Calculated properties

crystal & symmetry & theory & remark & result \\
\hline
BeZnTe$_2$ & P$\bar{4}$m2, no. 115 & r²SCAN+rVV10 & - & total spin moment 0.00 μB/formula unit \\
Cs2LiVI6 & P-3m1 & r²SCAN & other calculations of this phase find no net moment & magnetic moment 2.0 μB per formula unit \\
Ni$_2$NpGe$_2$ & I4/mmm, no. 139 & HSE06 & - & magnetic moment 0.00 μB/formula unit \\
AgMoSi$_2$ & P4/nmm, no. 129 & r²SCAN & - & total magnetic moment 0.00 μB/formula unit \\
V$_{15}$Mg$_7$LiAsO$_{32}$ & Cm, no. 8 & HSE06 & the magnetic order is undecided & total magnetic moment per formula unit 7.00 μB \\
LaZn5 & P6/mmm & r²SCAN & - & magnetic moment per formula unit 0.00 μB \\
PtNiNb & Pma2, no. 28 & PBEsol & - & magnetic moment per formula unit 0.17 μB \\
InMg$_2$SbN$_4$ & Pmn2$_1$, no. 31 & HSE06 & - & magnetic moment per formula unit 0.00 μB \\
Co$_2$LaNaO$_5$ & P2$_1$/m, no. 11 & r²SCAN & - & total spin moment 0.00 μB/formula unit \\
ZrTiSeO$_5$ & Pm, no. 6 & HSE06+D3(BJ) & - & net moment per formula unit 0.00 μB \\
MgCa$_2$Sr & P4mm, no. 99 & r²SCAN & - & total magnetic moment per formula unit 0.00 μB \\
Nb$_4$Ru$_3$O$_{14}$ & P4$_2$/mnm, no. 136 & r²SCAN & the magnetic order is undecided & net moment per formula unit 2.00 μB \\
CoZrSi & Pnma, no. 62 & r²SCAN & the magnetic order is undecided & M$_{tot}$ per f.u. 0.8 μ_B \\
CoRbP$_3$O$_9$ & P$\bar{6}$c2, no. 188 & PBE+U & - & magnetic moment 0.00 μB per formula unit \\
CuBe2 & Fd-3m & r²SCAN & - & net magnetic moment 0.00 μB/formula unit \\
NbW2CrN2 & P4mm & HSE06 & another spin order may be lower & total spin moment 1.62 μB per formula unit \\